Calculated properties

compound	symmetry	theory	result
tetragonal Sc4NbRu5	P4/mmm, No. 123	DFT-r2SCAN	plasma frequency along the a axis 6.2 eV; Drude plasma energy ħω_p in the c direction 4.8 eV
hexagonal SnNbS2	P6_3/mmc, No. 194	PBEsol+SOC	plasma frequency along the a axis 4.8 eV; Drude plasma energy ħω_p in the c direction 2.1 eV
Hf2InC MAX phase	P63/mmc	PBEsol+SOC	plasma frequency along the a axis 4.7 eV; Drude plasma energy ħω_p in the c direction 1.9 eV
tetragonal SrNb4O6	P4/mmm, No. 123	DFT-r2SCAN	unscreened plasma energy ħω_pl 3.1 eV; rms Fermi velocity √⟨v_F²⟩ 0.47 ×10⁶ m/s; ħω_ln 29 meV; Allen–Dynes root-mean-square phonon frequency ω_2 37 meV; λ⟨ω²⟩ 480 meV²; energy below which phonons contribute 50% of the EPC constant λ 28 meV
orthorhombic La2PdCuGe4	Amm2, No. 38	DFT-r2SCAN	plasma frequency along the a axis 3.5 eV; plasma energy ħω_p in the b direction 3.8 eV; Drude plasma energy ħω_p in the c direction 2.6 eV
hexagonal Ti3Rh2In3	P-62m, No. 189	DFT-r2SCAN	plasma frequency along the a axis 1.7 eV; Drude plasma energy ħω_p in the c direction 3.6 eV
tetragonal Fe4Ge	I4/m, No. 87	DFT-PBEsol	majority-spin plasma energy 3.6 eV; majority-spin DOS at E_F 0.42 per eV per atom; majority-spin electron–phonon coupling constant λ 0.24; majority-spin transport electron-phonon coupling constant 0.24; spin-resolved plasma frequency (minority channel) 1.6 eV; minority-spin density of states at the Fermi level 0.23 per eV per atom
orthorhombic HfTi2N3	Immm, No. 71	DFT-r2SCAN	unscreened plasma energy ħω_pl 7.0 eV; rms Fermi velocity √⟨v_F²⟩ 0.70 ×10⁶ m/s; total DOS at the Fermi level (both spins) 0.40 per eV per atom; dimensionless electron–phonon coupling (EPC) strength λ 0.81; λ_tr 1.10; median phonon energy weighted by α_tr²F(ω)/ω 24 meV
ScRh2Al	Fm-3m	DFT-r2SCAN	unscreened plasma energy ħω_pl 2.8 eV; rms Fermi velocity √⟨v_F²⟩ 0.63 ×10⁶ m/s; total DOS at the Fermi level (both spins) 0.11 per eV per atom; dimensionless electron–phonon coupling (EPC) strength λ 0.05; λ_tr 0.05; median phonon energy weighted by α_tr²F(ω)/ω 22 meV
tetragonal LaRhSi3	I4mm, No. 107	DFT-r2SCAN	plasma frequency along the a axis 4.4 eV; Drude plasma energy ħω_p in the c direction 4.0 eV
AlTi4N3 MAX phase	-	DFT-r2SCAN	unscreened plasma energy ħω_pl 1.7 eV; rms Fermi velocity √⟨v_F²⟩ 0.30 ×10⁶ m/s; ħω_ln 36 meV; Allen–Dynes root-mean-square phonon frequency ω_2 44 meV; λ⟨ω²⟩ 240 meV²; energy below which phonons contribute 50% of the EPC constant λ 33 meV
tetragonal Zr2N	I4_1/amd, No. 141	DFT-r2SCAN	unscreened plasma energy ħω_pl 3.3 eV; rms Fermi velocity √⟨v_F²⟩ 0.38 ×10⁶ m/s; ħω_ln 22 meV; Allen–Dynes root-mean-square phonon frequency ω_2 32 meV; λ⟨ω²⟩ 490 meV²; energy below which phonons contribute 50% of the EPC constant λ 20 meV
trigonal La3MgIn2	P-3m1, No. 164	DFT-r2SCAN	plasma frequency along the a axis 2.1 eV; Drude plasma energy ħω_p in the c direction 2.1 eV
tetragonal Y4Co3Ga16	P4/mmm, No. 123	DFT-r2SCAN	unscreened plasma energy ħω_pl 2.7 eV; rms Fermi velocity √⟨v_F²⟩ 0.57 ×10⁶ m/s; total DOS at the Fermi level (both spins) 0.15 per eV per atom; dimensionless electron–phonon coupling (EPC) strength λ 0.16; λ_tr 0.17; median phonon energy weighted by α_tr²F(ω)/ω 17 meV
tetragonal SmAg2Si2	I4/mmm, No. 139	DFT-r2SCAN	unscreened plasma energy ħω_pl 4.4 eV; rms Fermi velocity √⟨v_F²⟩ 0.85 ×10⁶ m/s; ħω_ln 17 meV; Allen–Dynes root-mean-square phonon frequency ω_2 23 meV; λ⟨ω²⟩ 110 meV²; energy below which phonons contribute 50% of the EPC constant λ 14 meV
NiAs-type manganese monoantimonide	-	DFT-PBEsol	majority-spin plasma energy 4.3 eV; majority-spin DOS at E_F 0.30 per eV per atom; majority-spin electron–phonon coupling constant λ 0.48; majority-spin transport electron-phonon coupling constant 0.47; spin-resolved plasma frequency (minority channel) 2.0 eV; minority-spin density of states at the Fermi level 0.49 per eV per atom
tetragonal ScHfN2	P4/mmm, No. 123	DFT-r2SCAN	unscreened plasma energy ħω_pl 6.9 eV; rms Fermi velocity √⟨v_F²⟩ 1.01 ×10⁶ m/s; total DOS at the Fermi level (both spins) 0.20 per eV per atom; dimensionless electron–phonon coupling (EPC) strength λ 0.41; λ_tr 0.54; median phonon energy weighted by α_tr²F(ω)/ω 38 meV
A15 V3Sb	-	DFT-r2SCAN	unscreened plasma energy ħω_pl 1.8 eV; rms Fermi velocity √⟨v_F²⟩ 0.20 ×10⁶ m/s; ħω_ln 24 meV; Allen–Dynes root-mean-square phonon frequency ω_2 27 meV; λ⟨ω²⟩ 340 meV²; energy below which phonons contribute 50% of the EPC constant λ 29 meV
tetragonal Rh2ZnIn	P4/mmm, No. 123	DFT-r2SCAN	unscreened plasma energy ħω_pl 5.4 eV; rms Fermi velocity √⟨v_F²⟩ 0.73 ×10⁶ m/s; ħω_ln 15 meV; Allen–Dynes root-mean-square phonon frequency ω_2 17 meV; λ⟨ω²⟩ 28 meV²; energy below which phonons contribute 50% of the EPC constant λ 16 meV
tetragonal ordered Ta0.8Nb0.2	I4/m, No. 87	PBEsol+SOC	unscreened plasma energy ħω_pl 7.6 eV; rms Fermi velocity √⟨v_F²⟩ 0.54 ×10⁶ m/s; total DOS at the Fermi level (both spins) 1.34 per eV per atom; dimensionless electron–phonon coupling (EPC) strength λ 1.00; λ_tr 0.96; median phonon energy weighted by α_tr²F(ω)/ω 13 meV
orthorhombic MnFeGa	Pnma, No. 62	DFT-PBEsol	majority-spin plasma energy 2.9 eV; majority-spin DOS at E_F 0.31 per eV per atom; majority-spin electron–phonon coupling constant λ 0.21; majority-spin transport electron-phonon coupling constant 0.21; spin-resolved plasma frequency (minority channel) 1.3 eV; minority-spin density of states at the Fermi level 0.24 per eV per atom
tetragonal Sc2RuAg	P4/mmm, No. 123	DFT-r2SCAN	unscreened plasma energy ħω_pl 5.1 eV; rms Fermi velocity √⟨v_F²⟩ 0.60 ×10⁶ m/s; ħω_ln 14 meV; Allen–Dynes root-mean-square phonon frequency ω_2 19 meV; λ⟨ω²⟩ 85 meV²; energy below which phonons contribute 50% of the EPC constant λ 13 meV
Hf3Cu4Ge2	P-62m	DFT-r2SCAN	unscreened plasma energy ħω_pl 2.4 eV; rms Fermi velocity √⟨v_F²⟩ 0.31 ×10⁶ m/s; ħω_ln 14 meV; Allen–Dynes root-mean-square phonon frequency ω_2 17 meV; λ⟨ω²⟩ 100 meV²; energy below which phonons contribute 50% of the EPC constant λ 16 meV
omega-phase zirconium	-	DFT-r2SCAN	unscreened plasma energy ħω_pl 4.0 eV; rms Fermi velocity √⟨v_F²⟩ 0.41 ×10⁶ m/s; ħω_ln 15 meV; Allen–Dynes root-mean-square phonon frequency ω_2 16 meV; λ⟨ω²⟩ 150 meV²; energy below which phonons contribute 50% of the EPC constant λ 15 meV